r2SCAN predicts that orthorhombic B2C5LiN [Pnma, #62] has a theoretical density of 2.14 g/cm3, a signed distance to the hull of all other phases (positive above) of 86 meV per atom and a cohesion energy of 6.68 eV/atom.